* hexagonal Zr3RuGa3Ge2 in P-62m: r²SCAN bulk resistivity times mean free path along the axis where the product is largest 25.9 ×10⁻¹⁶ Ω m²
* tetragonal ordered TiCuGe0.5Si0.5As in P-4m2: r²SCAN bulk resistivity times mean free path along the axis where the product is largest 49.3 ×10⁻¹⁶ Ω m²
* TiCu5Zn6 in Immm: r²SCAN bulk resistivity times mean free path along the axis where the product is largest 33.6 ×10⁻¹⁶ Ω m²
* monoclinic Ti4Ta2In in C2/m: r²SCAN bulk resistivity times mean free path along the axis where the product is largest 28.0 ×10⁻¹⁶ Ω m², transport spin polarization -15 %
* Hf3TiZn2 in P4/mmm: r²SCAN bulk resistivity times mean free path along the axis where the product is largest 42.5 ×10⁻¹⁶ Ω m²
* rhombohedral Hf3VZn8 in R3m: r²SCAN bulk resistivity times mean free path along the axis where the product is largest 39.8 ×10⁻¹⁶ Ω m², transport spin polarization -35 %
* rhombohedral Ca4MgTa3N8 in R-3m: r²SCAN bulk resistivity times mean free path along the axis where the product is largest 30.1 ×10⁻¹⁶ Ω m²
* tetragonal HfRh5Al4 in P4/mmm: r²SCAN bulk resistivity times mean free path along the axis where the product is largest 21.5 ×10⁻¹⁶ Ω m²
* BaCuGa2Si in Imm2: r²SCAN bulk resistivity times mean free path along the axis where the product is largest 32.3 ×10⁻¹⁶ Ω m²
* Tl2Cr3S6 in C2/m: r²SCAN bulk resistivity times mean free path along the axis where the product is largest 99.3 ×10⁻¹⁶ Ω m², transport spin polarization 6 %
* monoclinic Ba3Sr2Au2 in C2/m: r²SCAN bulk resistivity times mean free path along the axis where the product is largest 52.2 ×10⁻¹⁶ Ω m², transport spin polarization 21 %
* SrMg6In2 in P4/mmm: r²SCAN bulk resistivity times mean free path along the axis where the product is largest 15.9 ×10⁻¹⁶ Ω m²
* hexagonal MgZnSn in P6_3mc: r²SCAN bulk resistivity times mean free path along the axis where the product is largest 27.1 ×10⁻¹⁶ Ω m²
* tetragonal Rh2WGa in P4/mmm: r²SCAN bulk resistivity times mean free path along the axis where the product is largest 12.7 ×10⁻¹⁶ Ω m²
* tetragonal SrLa2As2 in P4/mbm: r2SCAN+rVV10 bulk resistivity times mean free path along the axis where the product is largest 82.4 ×10⁻¹⁶ Ω m²
* monoclinic Pd3Au2Sn2 in C2/m: r²SCAN bulk resistivity times mean free path along the axis where the product is largest 17.8 ×10⁻¹⁶ Ω m²